Computed values

According to r2SCAN+rVV10, La3PSe2 (C2/m) has a band center ε_4p − EF of occupied Se states of -4.25 eV.

At the r2SCAN meta-GGA level, InTi4S8 (R-3m) shows a band center ε_3p − EF of occupied S states of -3.72 eV.

According to r2SCAN+rVV10, La3SbAs2 (Immm) has a band center ε_5p − EF of occupied Sb states of -1.55 eV, an arsenic 4s occupation number per atom of 1.6, a band center ε_4s − EF of occupied As states of -9.66 eV, an arsenic 4p occupation number per atom of 3.9 and a band center ε_4p − EF of occupied As states of -1.69 eV.

According to r2SCAN meta-GGA, Y3CSb (P4/mbm) has a band center ε_5p − EF of occupied Sb states of -3.58 eV.